At the r2SCAN level, interstitial Li in amorphous Sc2O3 (mean over sites) (remark: the same calculation in HSE06 failed its lab check; a learned potential made the glass) shows an E(1+/0) - E_VBM of 4.04 eV.
According to r2SCAN with HSE06 band edges, As on S's site in IrSiS [P21/c] (remark: further charges may be stable) has an E(0/1-) - E_VBM of 0.25 eV and an E_CBM - E(0/1-) of 1.56 eV.
According to r2SCAN+rVV10, P42/mnm MgF2(110) on F-43m CdS(110) has a W_sep of 0.320 J m⁻², a d_min (film–substrate) of 2.34 Å and an interface dipole potential step ΔV of 0.111 eV.
According to r2SCAN+D3(BJ)-ATM, an atomically thin sheet of 2H-VSe2 (2 ML) has a net magnetization of 0.3 μ_B/atom.
According to r2SCAN, CaCuScS3 [#63] (remark: elastically unstable) has a stiffness coefficient c11 of 165 GPa, a stiffness coefficient c12 of 42.2 GPa, a stiffness coefficient c13 of 32.9 GPa, a stiffness coefficient c22 of 115 GPa, a stiffness coefficient c23 of 35.0 GPa and a stiffness coefficient c33 of 120 GPa.
At the r2SCAN+U level, ZnFe(PO4)2 [P21/m] (remark: metallic, and in good metals electrons carry most of the heat) shows a ratio of bulk modulus to shear modulus of 1.48, a v_l of 5.16 km s⁻¹, a transverse acoustic velocity of 3.07 km s⁻¹, a mean sound velocity v_m of 3.40 km s⁻¹, a θ_D of 450 K and a theoretical minimum κ_L of 1.2 W/m·K.
According to r2SCAN, LaNiC2 [#38] has a free-carrier plasma frequency of 3.16 eV, a v_F,rms of 3.22 ×10⁵ m/s, an interconnect figure of merit ρλ of 16.7 ×10⁻¹⁶ Ω m², a lowest plasma frequency ω_p of 2.59 eV, a largest principal plasma frequency of 3.76 eV and a ρ × λ (best axis) of 12.0 ×10⁻¹⁶ Ω m².
At the r2SCAN with spin–orbit coupling level, n-type carriers in β-Hf2O(PO4)2 shows a largest ratio of power factor to scattering time at 300 K of 18 ×10¹⁰ W/(m K² s), a largest ratio of power factor to scattering time at 600 K of 26 ×10¹⁰ W/(m K² s) and a largest ratio of power factor to scattering time at 900 K of 24 ×10¹⁰ W/(m K² s).
According to r2SCAN+rVV10, CsSe4S5 [#2] has a calculated electronic band gap of 0.9 eV.
According to r2SCAN, Mo3N4 [P4/mmm] has a volume per atom of 11 Å^3/atom.
According to r2SCAN+U, LaTi3O6 [#15] has a net magnetization of 0.0 μ_B/atom.
According to r2SCAN, TaNb8 [I4/mmm] has a bulk elastic modulus of 178 GPa.